First-principles data

B₃Cr (space group R-3m); DFT (PBE); total magnetic moment 0.00 μB per formula unit
AlO₁₂Re₄ (space group P2₁/c); r2SCAN meta-GGA; total magnetic moment 0.00 μB per formula unit
Se₆Sn₂V (space group P-3m1); PBE+D3(BJ) (remark: another spin order may be lower); total magnetic moment 1.18 μB per formula unit
Ni2In-type Rb₂S (space group P6₃/mmc); r2SCAN meta-GGA; total magnetic moment 0.00 μB per formula unit